formula, symmetry, theory, remark, result
CoPtNi₂Cu₄, #107, HISS, another spin order may be lower, total spin moment 4.24 μB per formula unit
CuNi4O5, C2/m, r²SCAN+U, -, net moment 0.00 μB/formula unit
CrPt12Zn3, P4/mmm, r2SCAN meta-GGA, another spin order may be lower, total magnetic moment 2.60 μB/formula unit
MgCdI₄, #166, HSE06+D3, -, total spin moment 0.00 μB/formula unit
CrVTe₄, #14, r²SCAN+rVV10, -, total magnetic moment 5.2 μB/formula unit
UFe₂Si₂, #139, DFT (PBEsol), -, magnetic moment 0.29 μB per formula unit
TlCu2I3, Cmcm, r²SCAN+rVV10, -, total magnetic moment per formula unit 0.00 Bohr magnetons
cubic antiperovskite Ni₃CuN, -, r2SCAN meta-GGA, -, total magnetic moment 1.02 μB/formula unit
Fe3Co2Ga3, R3m, r2SCAN meta-GGA, -, net magnetic moment 9.88 μB per formula unit
EuZnGeS₄, #70, r²SCAN0, -, magnetic moment 3.5 μB per formula unit
PdVO₃(SO₄), #4, r²SCAN+rVV10, -, net moment per formula unit 0.00 μB
Ru₄FeGa₅, #123, DFT-LDA, another spin order may be lower, net moment per formula unit 1.24 μB
BiIn3Te2, P3m1, r²SCAN+rVV10, -, magnetic moment 0.00 μB/formula unit
LiMn₂O₃, #15, r2SCAN meta-GGA, not the ground state, net magnetic moment 8.99 μB/formula unit
Mg₃S₄, #164, r2SCAN meta-GGA, -, net moment per formula unit 0.00 μB
Cs₂Ag₂CrTe₄, #12, r2SCAN meta-GGA, another spin order may be lower, net moment per formula unit 2.71 μB
RuSb2As2, P21/c, r²SCAN+rVV10, -, total magnetic moment 0.00 μB per formula unit
Y₂B₃C₂, #65, DFT (PBE), -, total spin moment 0.00 μB per formula unit
Bi₃ScO₇, #20, r2SCAN meta-GGA, -, net magnetic moment 0.00 μB per formula unit
Pd₁₅WSe₃₂, #2, r2SCAN meta-GGA, -, net moment 0.00 μB/formula unit
Pa2Ru2Sn, I41/amd, r2SCAN meta-GGA, -, total magnetic moment 0.00 μB/formula unit
chalcocyanite (copper sulfate), -, optB86b-vdW, in its own antiferromagnetic order, net moment 0.00 μB/formula unit
Sc₈Ti₉WB₃₆, #166, r2SCAN meta-GGA, -, magnetic moment 0.00 μB per formula unit
CrPt₃As₂, #72, r2SCAN meta-GGA, not the ground state, total magnetic moment 2.83 μB per formula unit